Si22C46H32 glass (2.333 g/cc)
functional: r2SCAN+rVV10
remark: a learned potential made the glass
mean Born charge of C: -1.13 e
mean Born charge of H: -0.04 e
mean Born charge of Si: 2.40 e

25.8Ta2O5-41.5HfO2-32.7GeO2 glass (mol%)
functional: r2SCAN+rVV10
remark: a learned potential made the glass
mean Born charge of Ge: 3.71 e
mean Born charge of Hf: 4.98 e
mean Born charge of O: -2.24 e
mean Born charge of Ta: 5.65 e

amorphous Al63Zr27Hf10 oxide
functional: r2SCAN+rVV10
remark: a learned potential made the glass
mean Born charge of Al: 2.92 e
mean Born charge of Hf: 4.79 e
mean Born charge of O: -2.15 e
mean Born charge of Zr: 4.82 e

Ge32Si29Te39 glass
functional: r2SCAN+rVV10
remark: a learned potential made the glass
mean Born charge of Ge: 1.13 e
mean Born charge of Si: 0.75 e
mean Born charge of Te: -1.50 e

48.1Al2O3-51.9HfO2 glass (mol%)
functional: r2SCAN+rVV10
remark: a learned potential made the glass
mean Born charge of Al: 2.91 e
mean Born charge of Hf: 4.69 e
mean Born charge of O: -2.10 e

78SiO2-22Al2O3 glass (mol%)
functional: r2SCAN+rVV10
remark: a learned potential made the glass
mean Born charge of Al: 2.67 e
mean Born charge of O: -1.64 e
mean Born charge of Si: 3.16 e

55SnO2-45ZnO glass (mol%)
functional: r2SCAN+rVV10
remark: a learned potential made the glass
mean Born charge of O: -2.08 e
mean Born charge of Sn: 4.03 e
mean Born charge of Zn: 2.23 e

amorphous Si83La17 oxide
functional: r2SCAN+rVV10
remark: a learned potential made the glass
mean Born charge of La: 3.79 e
mean Born charge of O: -1.75 e
mean Born charge of Si: 3.25 e

Sb40S36Te24 glass
functional: r2SCAN+rVV10
remark: a learned potential made the glass
mean Born charge of S: -2.47 e
mean Born charge of Sb: 3.36 e
mean Born charge of Te: -2.02 e

40.8La2O3-46.2SiO2-13.1Ta2O5 glass (mol%)
functional: r2SCAN+rVV10
remark: a learned potential made the glass
mean Born charge of La: 4.10 e
mean Born charge of O: -2.24 e
mean Born charge of Si: 3.29 e
mean Born charge of Ta: 5.40 e

amorphous Zn60Sn40 oxide
functional: r2SCAN+rVV10
remark: a learned potential made the glass
mean Born charge of O: -2.08 e
mean Born charge of Sn: 4.01 e
mean Born charge of Zn: 2.17 e

75Al2O3-25Y2O3 glass (mol%)
functional: r2SCAN+rVV10
remark: a learned potential made the glass
mean Born charge of Al: 2.76 e
mean Born charge of O: -1.98 e
mean Born charge of Y: 3.63 e